Computed values

trigonal GaInN2 (P3m1) was studied in GGA-PBEsol, where its conventional cell volume (4 atoms) equals 53.58 Å³ and its volume per atom equals 13.40 Å³.

Within GGA-PBE, SrCaCo2O4 (I4/mmm) is found to have a conventional cell volume of 201.3 Å³ and a number of formula units Z of 2.

Within LDA, orthorhombic SnBa (Cmcm) is found to have a conventional cell volume (Z = 4) of 295.8 Å³ and a volume per atom of 36.98 Å³.

orthorhombic ZnCu2GeS2Te2 (Fmm2) was studied in GGA-PBEsol, where its conventional cell volume (Z = 4) equals 710.6 Å³.

Within PBE0, CsCl-type caesium bromide (Pm-3m) is found to have a conventional cell volume of 82.36 Å³, a number of atoms in the cell of 2 and a volume per atom of 41.18 Å³.

Within GGA-PBE, ilmenite magnesium metastannate is found to have a conventional cell volume (hexagonal axes) of 358.5 Å³ and a number of atoms in the cell of 30.

Pd5SnP (P4/mmm) was studied in vdW-DF3-opt2, where its conventional cell volume (7 atoms) equals 109.8 Å³ and its volume per atom equals 15.69 Å³.

Within GGA-PBE, LaYAl4 (I-4m2) is found to have a conventional cell volume (Z = 2) of 258.0 Å³.

tetragonal Al2ZnCuAu2Ti2 (P-4m2) was studied in GAM, where its conventional cell volume (Z = 1) equals 127.6 Å³.

Within rev-vdW-DF2, trigonal PtCrSe4 (P-3m1) is found to have a conventional cell volume (Z = 1) of 123.0 Å³ and a volume per atom of 20.50 Å³.

tetragonal TiZrBa2O6 (P4/mmm) was studied in WC, where its conventional cell volume equals 137.0 Å³ and its number of formula units Z equals 1.

Within r2SCAN+rVV10, orthorhombic ScTe5 (Cmcm) is found to have a conventional cell volume of 805.7 Å³, a number of formula units Z of 4 and a volume per atom of 33.57 Å³.

tetragonal IrZrBa (P4/nmm) was studied in r²SCAN, where its conventional cell volume equals 170.3 Å³, its number of formula units Z equals 2 and its volume per atom equals 28.39 Å³.

Within r²SCAN, monoclinic Ru3Mg2O8 (C2/m) is found to have a conventional cell volume of 283.3 Å³ and a number of atoms in the cell of 26.

trigonal CdMg2As2 (P3m1) was studied in HSE06, where its conventional cell volume (Z = 1) equals 108.8 Å³.

Within r²SCAN, Ti2CuSb3 (P-4m2) is found to have a conventional cell volume of 118.5 Å³ and a number of formula units Z of 1.